Computed values

Within r²SCAN, BaAg4Al4 (P42/nmc, no. 137) (remark: metallic, and in good metals electrons carry most of the heat) is found to have a bulk over shear modulus of 3.86, a longitudinal sound speed of 3.95 km/s, a transverse sound speed of 1.73 km/s, a mean sound speed of 1.96 km/s, a Debye temperature of 213 K and a minimum lattice thermal conductivity of 0.55 W/(m K).
Within r2SCAN+rVV10, Sn2Se3 (Cc) is found to have a bulk over shear modulus of 2.10, a longitudinal sound speed of 2.54 km/s, a transverse sound speed of 1.37 km/s, a mean sound speed of 1.53 km/s, a Debye temperature of 144 K and a minimum lattice thermal conductivity of 0.30 W/(m K).
KYb(CO3)2 (C2/c, no. 15) was studied in r²SCAN, where its bulk over shear modulus equals 2.32, its longitudinal sound speed equals 4.80 km/s, its transverse sound speed equals 2.51 km/s, its mean sound speed equals 2.81 km/s, its Debye temperature equals 359 K and its minimum lattice thermal conductivity equals 1.0 W/(m K).
Sr3Sc2O5Br2 (I4/mmm) was studied in r2SCAN+rVV10, where its bulk over shear modulus equals 1.50, its longitudinal sound speed equals 5.10 km/s, its transverse sound speed equals 3.03 km/s, its mean sound speed equals 3.35 km/s, its Debye temperature equals 385 K and its minimum lattice thermal conductivity equals 0.92 W/(m K).
Within r²SCAN, Fe3NiP4 (Pm, no. 6) (remark: metallic, and in good metals electrons carry most of the heat) is found to have a bulk over shear modulus of 1.31, a longitudinal sound speed of 7.21 km/s, a transverse sound speed of 4.44 km/s, a mean sound speed of 4.90 km/s, a Debye temperature of 645 K and a minimum lattice thermal conductivity of 1.8 W/(m K).
Ge(SO4)2 (R3) was studied in r²SCAN, where its bulk over shear modulus equals 1.82, its longitudinal sound speed equals 5.91 km/s, its transverse sound speed equals 3.33 km/s, its mean sound speed equals 3.70 km/s, its Debye temperature equals 480 K and its minimum lattice thermal conductivity equals 1.3 W/(m K).
SrCaRh2In4 (Amm2) was studied in r²SCAN (remark: metallic, and in good metals electrons carry most of the heat), where its bulk over shear modulus equals 2.38, its longitudinal sound speed equals 3.72 km/s, its transverse sound speed equals 1.93 km/s, its mean sound speed equals 2.16 km/s, its Debye temperature equals 226 K and its minimum lattice thermal conductivity equals 0.52 W/(m K).
CaBiRuO6 (P-31c) was studied in r²SCAN, where its bulk over shear modulus equals 2.10, its longitudinal sound speed equals 5.22 km/s, its transverse sound speed equals 2.82 km/s, its mean sound speed equals 3.14 km/s, its Debye temperature equals 391 K and its minimum lattice thermal conductivity equals 1.1 W/(m K).